{"compound": "FePt2Ni", "space_group": "P4/mmm", "method": "rMS-RPBEl", "total magnetic moment per formula unit [μB]": 5.04}
{"compound": "Tl2RhW3O12", "space_group": "C2/m", "method": "r²SCAN", "magnetic moment [μB per formula unit]": 1.00}
{"compound": "Ca₂TlSbO₆", "space_group": "P2₁/c, #14", "method": "r2SCAN+rVV10", "net moment [μB/formula unit]": 0.00}
{"compound": "Hf₇Zn₁₆HoO₃₂", "space_group": "C2/m, #12", "method": "r2SCANh", "remark": "4f moments left out", "net magnetic moment [μB/formula unit]": 0.00}
{"compound": "Cu₈RuCoPt₄", "space_group": "P2/m, #10", "method": "SOGGA", "remark": "another spin order may be lower", "net moment [μB/formula unit]": 1.84}
{"compound": "InSr₄O₅", "space_group": "I4, #79", "method": "r²SCAN", "magnetic moment [μB/formula unit]": 0.00}
{"compound": "SrGe7N10", "space_group": "Pc", "method": "HSE", "net magnetic moment [μB per formula unit]": 0.00}
{"compound": "Ag₂Ra₅O₉", "space_group": "I4/mmm, #139", "method": "r²SCAN", "remark": "the magnetic order is undecided", "magnetic moment per formula unit [μB]": 0.07}
{"compound": "NbTi₄N₄", "space_group": "Cm, #8", "method": "r²SCAN", "total spin moment per formula unit [μB]": 0.00}
{"compound": "Rh₃ScSi₇", "space_group": "R3̄c, #167", "method": "r²SCAN", "net magnetic moment [μB per formula unit]": 0.00}
{"compound": "3R-molybdenum disulphide", "space_group": "R3m, #160", "method": "HSE06+D3", "net magnetic moment [μB per formula unit]": 0.00}
{"compound": "γ′-trinickel aluminide", "space_group": "Pm3̄m, #221", "method": "PBE+D3", "magnetic moment [μB/formula unit]": 0.73}
{"compound": "lead tellurate (PbTeO₄)", "space_group": "Pbcn, #60", "method": "r²SCAN", "magnetic moment [μB/formula unit]": 0.00}
{"compound": "HfMg₃O₅", "space_group": "Cmcm, #63", "method": "r²SCAN", "net magnetic moment [μB per formula unit]": 0.00}
{"compound": "GeNbO", "space_group": "P2₁, #4", "method": "r²SCAN", "total spin moment per formula unit [μB]": 0.00}
{"compound": "Na3Rh2US6", "space_group": "C2/m", "method": "r²SCAN", "magnetic moment [μB per formula unit]": 0.00}
{"compound": "bismuth iron chromium oxide (Bi₂FeCrO₆)", "space_group": "Pc, #7", "method": "r2SCAN+U", "magnetic moment per formula unit [μB]": 0.00}
{"compound": "V₈C₇", "space_group": "P4₃32, #212", "method": "LDA", "magnetic moment [μB/formula unit]": 0.00}
{"compound": "C18H20CuN2O4", "space_group": "P-1", "method": "r2SCAN+rVV10", "net magnetic moment [μB per formula unit]": 1.00}
{"compound": "BaZn3Al2", "space_group": "Cmmm", "method": "r²SCAN", "net moment [μB/formula unit]": 0.00}
{"compound": "AlB2-type chromium diboride", "method": "RPBE", "remark": "in its own antiferromagnetic order", "net magnetic moment [μB/formula unit]": 0.00}
{"compound": "ReW₂Ta", "space_group": "Pnma, #62", "method": "GGA-PBE", "net magnetic moment per f.u. [Bohr magnetons]": 0.00}
{"compound": "VCr2CoRh4", "space_group": "I4/mmm", "method": "r²SCAN", "remark": "doubtful; another spin order may be lower", "magnetic moment per formula unit [μB]": 1.37}
{"compound": "Zn₂TeO₄F₂", "space_group": "P4₂/mnm, #136", "method": "r²SCAN", "magnetic moment [μB per formula unit]": 0.00}
{"compound": "HfCoCsF₇", "space_group": "Cmcm, #63", "method": "r²SCAN", "remark": "another spin order may be lower", "total magnetic moment per formula unit [μB]": 3.0}
{"compound": "CoPdZn6", "space_group": "P4/mmm", "method": "r²SCAN", "net magnetic moment per f.u. [Bohr magnetons]": 0.00}
{"compound": "CoCu3", "space_group": "P4/mmm", "method": "RPBE", "remark": "another spin order may be lower", "net magnetic moment [μB per formula unit]": 1.64}
{"compound": "Co₉YSi₄", "space_group": "I4/mcm, #140", "method": "r²SCAN", "total magnetic moment per formula unit [μB]": 10.05}
{"compound": "SnGaMn₆C₂", "space_group": "P4/mmm, #123", "method": "r²SCAN", "total spin moment per formula unit [μB]": 0.04}
{"compound": "PdCoCaSi₂", "space_group": "I4̄m2, #119", "method": "r²SCAN", "magnetic moment per formula unit [μB]": 0.00}
{"compound": "H₄FeO₂Br₂", "space_group": "C2/m, #12", "method": "PBEsol+U", "remark": "other calculations of this phase find no net moment", "net magnetic moment [μB per formula unit]": 4.00}
{"compound": "CaCoCrVSe6", "space_group": "P-1", "method": "r²SCAN", "remark": "the magnetic order is undecided", "net moment [μB/formula unit]": 4.07}